Simulation summary

Task: estimate the HSE06 hybrid DFT result for an Au substitutional on Ga in a-O60Ga40 (site-to-site average) (remark: this method failed its lab check; a learned potential made the glass).
Answer: (0/2-) transition level above the valence band 2.66 eV and (0/2-) transition level below the conduction band 1.09 eV

Task: estimate the r2SCAN meta-GGA result for ZnHfSc2N (space group #123).
Answer: bare intraband plasma frequency ħω_p 3.25 eV, minimum unscreened ħω_p over polarizations 2.92 eV, lowest plasmon energy 0.80 eV, width of the transparency window above the plasmon 0.00 eV, solar absorptance of an opaque sample 52 % and T_vis of a 10 nm film 20 %

Task: estimate the r2SCAN meta-GGA result for Li2C6H2O4·2H2O (space group C2/m) (remark: without LO-TO splitting).
Answer: highest phonon wavenumber at q = 0 (without LO–TO splitting) 3530 1/cm

Q: What does r2SCAN meta-GGA give for Ga2Mn2YC (space group #123)?
A: The σ_abs/V for a small spherical nanoparticle in water at λ = 400–700 nm is 15 μm²/μm³ and the σ_abs/V for a small spherical nanoparticle in water at λ = 700–1350 nm is 4.7 μm²/μm³.

Q: What does r2SCAN meta-GGA give for the (210) surface of CoSbS (space group P213) (ending in Co over Sb2S2)?
A: The surface formation energy is 1.03 J m-2.

Task: estimate the r2SCAN meta-GGA result for Co3Mn4Ge (space group #187).
Answer: site magnetic moment (max.) 3.94 μ_B, saturation magnetic polarisation Js 1.28 T, magnitude of the spin polarisation of the Fermi-level density of states 15 % and magnetic energy difference ΔE = E_other − EFM (lowest-energy other order) -109 meV per magnetic atom

Q: What does r2SCAN meta-GGA give for Ti6Rh5Pd (space group Immm)?
A: The Vzz(Pd) is 4.85 ×10²¹ V/m², the asymmetry parameter of the electric field gradient at Pd is 0.11, the Pd NQCC (absolute value) is 77.4 MHz and the highest nuclear quadrupole resonance frequency of palladium is 23.2 MHz.

Q: What does r²SCAN+rVV10 with HSE06 band edges give for C vacancy in C15H10CdO6 (space group P2/c) (site 4g at 0.24 0.37 0.13)?
A: The N_unpaired (q = +1) is 1 and the N_unpaired (q = 0) is 0.00.

Task: estimate the r²SCAN+rVV10 result for Si2O3CN2 (space group #155).
Answer: cell volume per atom 18.3 Å3/atom

Q: What does DFT (PBEsol) give for the (10-10) surface of UIrSn (space group P-62m) (12.6 Å film)?
A: The calculated bandgap energy is 0.00 eV.

Task: estimate the r2SCAN meta-GGA result for BaBi6O4(PO4)4 (space group P-1).
Answer: electron Fröhlich coupling constant 4.94, electron polaron binding energy 243 meV, dimensionless Fröhlich hole–phonon coupling constant 7.95 and ⟨ħω_LO⟩ 45 meV

Q: What does r²SCAN+rVV10 with HSE06 band edges give for Te on S's site in Sr3TeS2 (space group Immm) (in the growth that favours it most)?
A: The formation energy with the Fermi level at midgap is 0.16 eV.

Q: What does r2SCAN meta-GGA give for the TcReTa2 (110) surface (space group #225)?
A: The WF is 4.74 eV.

Q: What does DFT (PBEsol) give for Ba2Ag6In (space group P-3m1)?
A: The N(E) within ~0.2 eV of EF is 0.472 states/eV per atom.

Q: What does HSE06 hybrid DFT give for Al5InAs3P3 (space group #156) (-1.5% strain applied along the [11-20] axis)?
A: The mean ε_trans is 0.370 %.

Task: estimate the r²SCAN+U result for CeNaCs2Cl6 (space group #225).
Answer: local magnetic moment on Ce 0.99 μ_B

Task: estimate the r2SCAN meta-GGA result for Eu2(CN2)Cl2 (space group C2/m).
Answer: Eu RMS displacement per axis at 298 K 0.105 Å, C RMS displacement per axis at 298 K 0.100 Å, N RMS displacement per axis at 298 K 0.111 Å and Cl RMS displacement per axis at 298 K 0.120 Å

Task: estimate the HSE06 hybrid DFT result for Y4La (space group #87).
Answer: cell volume per atom 34.6 Å3/atom

Q: What does r2SCAN meta-GGA give for Zr2Hf3As2 (space group #12)?
A: The bare intraband plasma frequency ħω_p is 2.86 eV, the minimum unscreened ħω_p over polarizations is 2.41 eV, the lowest plasmon energy is 18.55 eV, the solar absorptance of an opaque sample is 45 %, the T_vis of a 10 nm film is 24 % and the hyperbolic bandwidth is 0.00 eV.

Q: What does EAM (force field) give for PbAg8 (space group #139)?
A: The bulk elastic modulus is 85 GPa.

Task: estimate the r2SCAN meta-GGA result for VCo2Pd (space group R-3m).
Answer: nearest-neighbour V–Co distance 2.41 Å, nearest-neighbour Pd–Pd distance 2.60 Å and nearest-neighbour V–Pd distance 2.60 Å

Q: What does r²SCAN+rVV10 shifted to the HSE06 gap give for PuSrTlBr6 (space group #163)?
A: The static refractive index n(0) is 1.76, the electronic contribution to the dielectric constant is 3.08, the index of refraction n for 589 nm light is 1.78, the birefringence in the long-wavelength limit is 0.028, the birefringence Δn at 589 nm is 0.030 and the constringence is 37.

Task: estimate the r²SCAN + SOC result for GaCo2LaC (space group #63).
Answer: m_orb(La) for M ∥ b -0.002 μ_B, m_orb(Co) for M ∥ b 0.056 μ_B, orbital contribution to the La magnetic moment with spins oriented along the a axis -0.001 μ_B and orbital contribution to the Co magnetic moment with spins oriented along the a axis 0.043 μ_B

Q: What does PBEsol+D3 give for wurtzite silicon carbide (+1% axial strain along [11-20] at fixed cross-section)?
A: The strain energy per atom is 1.335 meV/atom and the uniaxial stress (+ tensile, − compressive) is 4.957 GPa.